Calculated properties

1. LiNb2O4 [P-3m1]: r2SCAN meta-GGA cell volume (Z = 1) 76.37 Å³, volume per atom 10.91 Å³
2. In2WO6 [P42/mnm]: PET-MAD-S 1.6 (machine-learned potential) cell volume (Z = 2) 221.3 Å³
3. PaVO5 [Pnma]: r2SCAN+rVV10 volume of the unit cell 553.0 Å³, number of formula units Z 4, volume per atom 19.75 Å³
4. Ce2CmN3 [Immm]: r2SCAN meta-GGA unit cell volume 194.9 Å³, number of atoms in the cell 12, volume per atom 16.24 Å³
5. ZrTe2 [C2/m]: MACE-MPA-0 (machine-learned potential) conventional cell volume 197.2 Å³, number of atoms in the cell 6
6. Cs2CuAsCl6 [Fm-3m]: MACE-MPA-0 (machine-learned potential) (remark: doubtful: it relaxed to a cell whose proportions differ from the given one's by over 8%) conventional cell volume (40 atoms) 1129 Å³
7. Pm3TlC [Pm-3m]: r2SCAN+rVV10 unit cell volume 129.2 Å³, number of formula units Z 1
8. Ir3RhAl12 [Imm2]: SOGGA11 unit cell volume (Z = 2) 499.2 Å³